Simulation summary

| formula | symmetry | theory | remark | bulk over shear modulus | longitudinal sound speed [km/s] | transverse sound speed [km/s] | mean sound speed [km/s] | Debye temperature [K] | minimum lattice thermal conductivity [W/(m K)] |
|---|---|---|---|---|---|---|---|---|---|
| orthorhombic AlAsS4 | I222 | r2SCAN+rVV10 | - | 2.23 | 3.23 | 1.71 | 1.91 | 193 | 0.43 |
| cubic SnNb6Sb | Pm-3 | DFT-r2SCAN | metallic, and in good metals electrons carry most of the heat | 2.76 | 5.40 | 2.67 | 2.99 | 337 | 0.85 |
| monoclinic Sr3B6O11F2 | P21 | DFT-r2SCAN | - | 1.88 | 6.52 | 3.63 | 4.05 | 541 | 1.5 |
| tetragonal Be2Er2GeO7 | P-421m | DFT-r2SCAN | - | 1.89 | 6.47 | 3.60 | 4.01 | 543 | 1.6 |
| Hf2ZrTaN4 | P2/m | DFT-r2SCAN | metallic, and in good metals electrons carry most of the heat | 1.82 | 6.37 | 3.59 | 3.99 | 528 | 1.5 |
| rhombohedral PtNi3O6 | R3 | r2SCAN+U | - | 2.37 | 6.23 | 3.24 | 3.62 | 502 | 1.5 |
| monoclinic Y4O13NH9 | P21 | DFT-r2SCAN | - | 1.94 | 5.77 | 3.19 | 3.55 | 489 | 1.4 |
| orthorhombic ReUB4 | Cmmm | DFT-r2SCAN | metallic, and in good metals electrons carry most of the heat | 1.16 | 6.60 | 4.18 | 4.60 | 629 | 1.8 |
| monoclinic Zr2HfCa3As6 | C2/m | DFT-r2SCAN | metallic, and in good metals electrons carry most of the heat | 1.47 | 5.13 | 3.06 | 3.39 | 355 | 0.77 |
| monoclinic CuLa2PN | P21/m | DFT-r2SCAN | metallic, and in good metals electrons carry most of the heat | 1.95 | 5.07 | 2.79 | 3.11 | 341 | 0.80 |
| orthorhombic Sn2MnTeO8 | Cmmm | r2SCAN+U | metallic, and in good metals electrons carry most of the heat | 2.14 | 6.89 | 3.70 | 4.13 | 538 | 1.5 |
| Ca3Ag2Ga4 | C2/m | DFT-r2SCAN | metallic, and in good metals electrons carry most of the heat | 1.56 | 4.38 | 2.58 | 2.85 | 305 | 0.68 |
| Ba4Pt3Ag | Pmm2 | DFT-r2SCAN | metallic, and in good metals electrons carry most of the heat | 2.49 | 2.73 | 1.40 | 1.56 | 148 | 0.31 |
| orthorhombic AlV5C2 | Immm | DFT-r2SCAN | metallic, and in good metals electrons carry most of the heat | 2.11 | 8.11 | 4.37 | 4.87 | 644 | 1.8 |
| tetragonal Zn5Pd2Rh | I4/mmm | DFT-r2SCAN | metallic, and in good metals electrons carry most of the heat | 2.64 | 4.86 | 2.44 | 2.74 | 340 | 0.94 |
| tetragonal Ir5NiFe2 | I4/mmm | DFT-r2SCAN | metallic, and in good metals electrons carry most of the heat | 1.87 | 5.32 | 2.97 | 3.31 | 415 | 1.1 |
| trigonal VCaSbO6 | P-31c | DFT-r2SCAN | - | 2.25 | 6.30 | 3.33 | 3.72 | 476 | 1.3 |
| Ti6N5 | C2/m | DFT-r2SCAN | metallic, and in good metals electrons carry most of the heat | 1.54 | 9.40 | 5.55 | 6.15 | 841 | 2.4 |
| NbVMn | Amm2 | DFT-r2SCAN | metallic, and in good metals electrons carry most of the heat | 1.91 | 5.83 | 3.24 | 3.60 | 439 | 1.1 |
| LaAl3(BO3)4 | R32 | DFT-r2SCAN | - | 2.29 | 8.74 | 4.60 | 5.14 | 727 | 2.3 |
| orthorhombic Tm2Te5 | Cmcm | r2SCAN+rVV10 | metallic, and in good metals electrons carry most of the heat | 2.00 | 3.29 | 1.80 | 2.01 | 196 | 0.41 |
| YAlSi | P-6m2 | DFT-r2SCAN | metallic, and in good metals electrons carry most of the heat | 1.41 | 6.62 | 4.00 | 4.42 | 484 | 1.1 |
| monoclinic In2Ni2Ca | C2/m | DFT-r2SCAN | metallic, and in good metals electrons carry most of the heat | 2.60 | 4.09 | 2.07 | 2.32 | 254 | 0.62 |
| tetragonal Ga2Ir3Mg | P4/mmm | DFT-r2SCAN | metallic, and in good metals electrons carry most of the heat | 1.99 | 4.90 | 2.69 | 3.00 | 370 | 0.98 |
| orthorhombic ZrHf2 | Cmcm | DFT-r2SCAN | metallic, and in good metals electrons carry most of the heat | 1.93 | 4.04 | 2.24 | 2.49 | 262 | 0.59 |
| Sc2Mg2CuAuZn2 | P-4m2 | DFT-r2SCAN | metallic, and in good metals electrons carry most of the heat | 1.99 | 4.72 | 2.59 | 2.89 | 332 | 0.82 |
| tetragonal Ni5HfGe | P4/mmm | DFT-r2SCAN | metallic, and in good metals electrons carry most of the heat | 2.62 | 5.23 | 2.63 | 2.95 | 375 | 1.1 |
| orthorhombic PdZr3S | Cmcm | DFT-r2SCAN | metallic, and in good metals electrons carry most of the heat | 2.68 | 5.41 | 2.70 | 3.03 | 334 | 0.82 |
| Y6PS5 | C2/m | DFT-r2SCAN | metallic, and in good metals electrons carry most of the heat | 1.79 | 5.95 | 3.37 | 3.75 | 401 | 0.91 |
| La4CoNi3 | Pmm2 | DFT-r2SCAN | metallic, and in good metals electrons carry most of the heat | 4.05 | 3.03 | 1.31 | 1.47 | 155 | 0.39 |
| tetragonal AlPtRuHf | I-4m2 | DFT-r2SCAN | metallic, and in good metals electrons carry most of the heat | 2.19 | 5.07 | 2.70 | 3.02 | 359 | 0.93 |
| Ti4GaC2Bi | P-6m2 | DFT-r2SCAN | metallic, and in good metals electrons carry most of the heat | 1.55 | 6.01 | 3.54 | 3.92 | 476 | 1.2 |